Computed values

rev-vdW-DF2 predicts that Sc2CuGa in P4/mmm has a volume of the conventional unit cell (Z = 1) of 71.25 Å³.
r2SCAN meta-GGA gives Ag2O4RuZn in Pmma a unit cell volume (Z = 2) of 204.2 Å³.
PET-OMat-S (machine-learned potential) gives Ir2SnU2 in P4/mbm a volume of the conventional unit cell (Z = 2) of 209.0 Å³.
HISS predicts that As2HgSn in I-42d has a unit cell volume (16 atoms) of 444.9 Å³.
r2SCAN meta-GGA predicts that Pd3Cu3Al2 in Pn-3m has a unit-cell volume of 212.6 Å³ and a number of formula units Z of 2.
DFT-LDA predicts that Ge2SeTe in Cm has a cell volume of 185.3 Å³ and a number of formula units Z of 2.
AM05 gives Ta4Zr2C3 in P31m a cell volume V of 129.8 Å³ and a number of formula units Z of 1.
MACE-MPA-0 (machine-learned potential) predicts that Heusler AlCo2Ti in Fm-3m has a unit cell volume (16 atoms) of 198.1 Å³ and a volume per atom of 12.38 Å³.